DFT results

DFT (r2SCAN) gives ZrNbMo14 in Cmmm a reflectance at a wavelength of 450 nm of 59 %, a reflectance at a wavelength of 550 nm of 60 %, a reflectance at a wavelength of 633 nm of 61 % and a reflectance at a wavelength of 650 nm of 62 %.
DFT (r2SCAN) gives orthorhombic ZrNbAl2 in Pnma a reflectance at a wavelength of 450 nm of 49 %, a reflectance at a wavelength of 550 nm of 49 %, a reflectance at a wavelength of 633 nm of 53 % and a reflectance at a wavelength of 650 nm of 53 %.
DFT (r2SCAN) gives orthorhombic Y3Pt2Zn9 in Immm a reflectance at a wavelength of 450 nm of 53 %, a reflectance at a wavelength of 550 nm of 59 %, a reflectance at a wavelength of 633 nm of 63 % and a reflectance at a wavelength of 650 nm of 64 %.
DFT (r2SCAN) predicts that orthorhombic MoRu3 in Pmmn has a reflectance at a wavelength of 450 nm of 67 %, a reflectance at a wavelength of 550 nm of 64 %, a reflectance at a wavelength of 633 nm of 64 % and a reflectance at a wavelength of 650 nm of 65 %.
DFT (r2SCAN) predicts that tetragonal ZrTi2Ga5 in I4/mmm has a reflectance at a wavelength of 450 nm of 54 %, a reflectance at a wavelength of 550 nm of 53 %, a reflectance at a wavelength of 633 nm of 54 % and a reflectance at a wavelength of 650 nm of 54 %.
DFT (r2SCAN) gives monoclinic La3Ni2Ag4 in C2/m a reflectance at a wavelength of 450 nm of 54 %, a reflectance at a wavelength of 550 nm of 54 %, a reflectance at a wavelength of 633 nm of 57 % and a reflectance at a wavelength of 650 nm of 58 %.
r²SCAN+rVV10 predicts that tetragonal Ba2Y2Bi2S in I4/mmm has a reflectance at a wavelength of 450 nm of 36 %, a reflectance at a wavelength of 550 nm of 35 %, a reflectance at a wavelength of 633 nm of 36 % and a reflectance at a wavelength of 650 nm of 35 %.
DFT (r2SCAN) gives tetragonal BaAg4Al4 in P42/nmc a reflectance at a wavelength of 450 nm of 60 %, a reflectance at a wavelength of 550 nm of 61 %, a reflectance at a wavelength of 633 nm of 61 % and a reflectance at a wavelength of 650 nm of 61 %.